Simulation summary

Ga3N2As in Imm2 | PBEsol | volume of the unit cell: 173.2 Å³ | number of formula units Z: 2
CaMg₅InGa in C2/c | LDA (remark: doubtful: the k-mesh, or the interpolation on it, may be too coarse) | cell volume (32 atoms): 731.8 Å³
CuFeCr₄Se₄S₄ in F4̄3m | r²SCAN | unit-cell volume (Z = 4): 1061 Å³ | volume per atom: 18.94 Å³
ordered Sn₀.₂₅Ge₀.₇₅ in P4̄m2 | LDA | unit-cell volume: 102.0 Å³ | number of atoms in the cell: 4 | volume per atom: 25.50 Å³
La2PtO4 in Cmce | r²SCAN | unit cell volume (28 atoms): 427.3 Å³
Zn₂Sn₃O₈ in C2/m | MACE-MPA-0+D3(BJ) (machine-learned potential) | volume of the conventional unit cell: 327.5 Å³ | number of atoms in the cell: 26 | volume per atom: 12.60 Å³
Cr₂TaNbC₄ in P2/m | HSE06 | conventional cell volume: 81.60 Å³ | number of formula units Z: 1
GeSn₄C₅ in R3m | LDA | unit cell volume (hexagonal axes): 475.5 Å³ | number of formula units Z: 3 | volume per atom: 15.85 Å³
GaTe in R3̄m | rVV10 | unit cell volume (hexagonal axes, 12 atoms): 380.3 Å³
ScNi₂Zn in P4/mmm | r²SCAN | cell volume: 54.23 Å³ | number of atoms in the cell: 4
MoP₂ in Pa3̄ | PBEsol | unit cell volume (Z = 4): 206.6 Å³
ScRu₂ in Fd3̄m | r²SCAN | unit-cell volume: 387.8 Å³ | number of atoms in the cell: 24 | volume per atom: 16.16 Å³
Cu₂BeZn in Fm3̄m | r²SCAN | volume of the conventional unit cell (16 atoms): 178.2 Å³
Zn₃AlCrN₄ in P2₁/c | r2SCAN+rVV10 | unit cell volume (Z = 4): 382.3 Å³ | volume per atom: 10.62 Å³
moncheite (PtTe₂) | PBE | volume of the conventional unit cell (Z = 1): 77.18 Å³
face-centered cubic Hf | r²SCAN | unit cell volume (4 atoms): 89.72 Å³ | volume per atom: 22.43 Å³
Pb12Ti11TcO36 in P4mm | r²SCAN | unit cell volume: 774.6 Å³ | number of formula units Z: 1
Pb₂Cd₂S₃Te in Cm | r²SCAN | conventional cell volume (16 atoms): 411.0 Å³
RbAu₄Al₆ in P6̄m2 | PBEsol | unit cell volume: 202.9 Å³ | number of formula units Z: 1
BaTe₃O₉ in Pnma | HSE06 | volume of the unit cell: 823.2 Å³ | number of formula units Z: 4
CdHg5S2Se4 in P1 | Stillinger-Weber (force field) | cell volume V (Z = 1): 324.4 Å³
LaCuC in P42/mmc | r²SCAN | unit cell volume (6 atoms): 108.5 Å³ | volume per atom: 18.09 Å³
Li₃MgRu₄Zn₄ in Cm | r²SCAN | cell volume V: 323.7 Å³ | number of atoms in the cell: 24
ZnPbTe2 in P4/mmm | r²SCAN | unit cell volume (Z = 1): 118.5 Å³
Sc₂InN₃ in P3̄m1 | TM | conventional cell volume: 71.15 Å³ | number of formula units Z: 1
Lu2YAl3O9 in Cmmm | SevenNet-l3i5 (machine-learned potential) | conventional cell volume: 301.7 Å³ | number of formula units Z: 2
CdBeSe₂ in Cm | r²SCAN | unit cell volume: 357.0 Å³ | number of formula units Z: 4
YCu₂GeP in I4mm | HSE06 | unit cell volume (Z = 2): 160.9 Å³
NaTlSnF₆ in P312 | r²SCAN | volume of the unit cell: 166.4 Å³ | number of atoms in the cell: 9
Sr₃As₁₄ in P2₁/c | r²SCAN | volume of the unit cell (Z = 2): 920.4 Å³
VNi₄Si₅ in P3m1 | MACE-MPA-0 (machine-learned potential) | unit-cell volume (Z = 1): 133.0 Å³
FeCoB in Fmmm | PBE | unit cell volume (24 atoms): 213.8 Å³